Simulation summary

Calculations on the (010) surface of YAlN2 in Pna21 (10.5 Å film) with mBEEF (remark: doubtful: it includes the strain energy of another functional's geometry) yield a surface energy of 1.46 J/m².
Calculations on CdGeBr4 in C2/m with BEEF-vdW yield a calculated band gap of 2.50 eV.
With r2SCAN+rVV10, we obtain for ScCoNi3As4 in P3m1 a formation energy of -0.51 eV per atom.
With DFT (LDA), we obtain for KReBr6 in R-3 ((0001)-plane biaxial strain: -3%) a magnetic moment of 0.25 μB per atom.